- Bi2CuO2Br3 in P-42m, tetragonal: vdW-DF3-opt2 magnetic moment 0.0 μ_B/atom
- ScCoSi2 in Pnma, orthorhombic: DFT (r2SCAN) magnetic moment 0.0 μ_B/atom
- CsY(TeO3)2 in P21/c, monoclinic: DFT (r2SCAN) magnetic moment 0.0 μ_B/atom
- NaPbTiOsO6 in Cm: DFT (r2SCAN) magnetic moment 0.0 μ_B/atom